γ-H₄NBr in No. 129 by rVV10 => volume of the conventional unit cell 133.0 Å³, number of formula units Z 2
CaThMn₄Ge₄ in No. 65 by DFT (r2SCAN) => unit cell volume 378.4 Å³, number of atoms in the cell 20, volume per atom 18.92 Å³
ZrTiGe2 in Amm2 by PET-OMat-S (machine-learned potential) => volume of the unit cell 142.5 Å³, number of formula units Z 2, volume per atom 17.81 Å³
NiAuTe in No. 9 by r2SCAN+rVV10 => unit cell volume (144 atoms) 2673 Å³